DFT (r2SCAN) gives MgRuP (P4/nmm) an absorptive part of the interband relative permittivity at 3 eV of 11 and an absorptive part of the interband relative permittivity at 5 eV of 8.1. DFT (r2SCAN) gives Ru2ZnSi (Fm-3m) an absorptive part of the interband relative permittivity at 3 eV of 16 and an absorptive part of the interband relative permittivity at 5 eV of 8.2. DFT (r2SCAN) gives LaYMg$_6$ (P$\bar{6}$m2) an absorptive part of the interband relative permittivity at 3 eV of 8.0 and an absorptive part of the interband relative permittivity at 5 eV of 5.4. r2SCAN+rVV10 gives Y$_6$GeSi$_2$Te$_3$ (C2/m) an absorptive part of the interband relative permittivity at 3 eV of 8.8 and an absorptive part of the interband relative permittivity at 5 eV of 11. DFT (r2SCAN) predicts that SrRu$_4$Ge$_6$ (I$\bar{4}$2m) has an absorptive part of the interband relative permittivity at 3 eV of 21 and an absorptive part of the interband relative permittivity at 5 eV of 11. DFT (r2SCAN) gives MgAuIn (F$\bar{4}$3m) an absorptive part of the interband relative permittivity at 3 eV of 7.5 and an absorptive part of the interband relative permittivity at 5 eV of 3.7. r2SCAN+rVV10 gives AuGe$_3$Te$_4$ (Imm2) an absorptive part of the interband relative permittivity at 3 eV of 13 and an absorptive part of the interband relative permittivity at 5 eV of 3.0. DFT (r2SCAN) predicts that Pd$_8$Bi$_4$Se (Pmm2) has an absorptive part of the interband relative permittivity at 0.5 eV of 101, an absorptive part of the interband relative permittivity at 0.75 eV of 70, an absorptive part of the interband relative permittivity at 1 eV of 50, an absorptive part of the interband relative permittivity at 1.25 eV of 39, an absorptive part of the interband relative permittivity at 1.5 eV of 27 and an absorptive part of the interband relative permittivity at 2 eV of 20. DFT (r2SCAN) gives Y$_2$Cu$_2$Ge$_3$ (Cmcm) an absorptive part of the interband relative permittivity at 0.5 eV of 33, an absorptive part of the interband relative permittivity at 0.75 eV of 30, an absorptive part of the interband relative permittivity at 1 eV of 23, an absorptive part of the interband relative permittivity at 1.25 eV of 19, an absorptive part of the interband relative permittivity at 1.5 eV of 22 and an absorptive part of the interband relative permittivity at 2 eV of 19. DFT (r2SCAN) predicts that Mg$_4$AgAu$_5$ (P4/mmm) has an absorptive part of the interband relative permittivity at 3 eV of 3.0 and an absorptive part of the interband relative permittivity at 5 eV of 3.0. DFT (r2SCAN) gives Pa2BeB10 (Pbam) an absorptive part of the interband relative permittivity at 0.5 eV of 56, an absorptive part of the interband relative permittivity at 0.75 eV of 32, an absorptive part of the interband relative permittivity at 1 eV of 27, an absorptive part of the interband relative permittivity at 1.25 eV of 23, an absorptive part of the interband relative permittivity at 1.5 eV of 18 and an absorptive part of the interband relative permittivity at 2 eV of 11. r2SCAN+rVV10 gives Hg$_2$Tl$_6$Te$_3$ (P$\bar{1}$) an absorptive part of the interband relative permittivity at 3 eV of 20 and an absorptive part of the interband relative permittivity at 5 eV of 3.3. DFT (r2SCAN) gives ScIrAl$_2$ (Cmcm) an absorptive part of the interband relative permittivity at 3 eV of 13 and an absorptive part of the interband relative permittivity at 5 eV of 7.8. DFT (r2SCAN) gives SrMg$_2$Au$_2$ (I4/mmm) an absorptive part of the interband relative permittivity at 0.5 eV of 39, an absorptive part of the interband relative permittivity at 0.75 eV of 59, an absorptive part of the interband relative permittivity at 1 eV of 39, an absorptive part of the interband relative permittivity at 1.25 eV of 24, an absorptive part of the interband relative permittivity at 1.5 eV of 18 and an absorptive part of the interband relative permittivity at 2 eV of 14. DFT (r2SCAN) gives Ba$_2$Ir$_3$PtSn$_4$ (P$\bar{4}$m2) an absorptive part of the interband relative permittivity at 3 eV of 8.1 and an absorptive part of the interband relative permittivity at 5 eV of 6.4. DFT (r2SCAN) gives Ta2Co2In (P4/mbm) an absorptive part of the interband relative permittivity at 3 eV of 22 and an absorptive part of the interband relative permittivity at 5 eV of 12. DFT (r2SCAN) predicts that La5Pd6 (Cmmm) has an absorptive part of the interband relative permittivity at 3 eV of 12 and an absorptive part of the interband relative permittivity at 5 eV of 7.3. DFT (r2SCAN) predicts that TaW$_2$Mo (Imm2) has an absorptive part of the interband relative permittivity at 0.5 eV of 47, an absorptive part of the interband relative permittivity at 0.75 eV of 35, an absorptive part of the interband relative permittivity at 1 eV of 36, an absorptive part of the interband relative permittivity at 1.25 eV of 34, an absorptive part of the interband relative permittivity at 1.5 eV of 31 and an absorptive part of the interband relative permittivity at 2 eV of 24. DFT (r2SCAN) gives LaMoN3 (P4mm) an absorptive part of the interband relative permittivity at 3 eV of 9.3 and an absorptive part of the interband relative permittivity at 5 eV of 8.9. DFT (r2SCAN) gives Sc$_3$RhAl$_3$Si$_2$ (P$\bar{6}$2m) an absorptive part of the interband relative permittivity at 3 eV of 17 and an absorptive part of the interband relative permittivity at 5 eV of 9.5. DFT (r2SCAN) predicts that FeB (Cmcm) has an absorptive part of the interband relative permittivity at 3 eV of 14 and an absorptive part of the interband relative permittivity at 5 eV of 8.8. r2SCAN+rVV10 predicts that InTe (P6$_3$/mmc) has an absorptive part of the interband relative permittivity at 3 eV of 22 and an absorptive part of the interband relative permittivity at 5 eV of 7.8. DFT (r2SCAN) gives Sc$_6$AsTe$_3$S$_2$ (C2/m) an absorptive part of the interband relative permittivity at 3 eV of 6.4 and an absorptive part of the interband relative permittivity at 5 eV of 7.8. DFT (r2SCAN) gives Ta$_6$ReTc (I4/mmm) an absorptive part of the interband relative permittivity at 3 eV of 21 and an absorptive part of the interband relative permittivity at 5 eV of 15.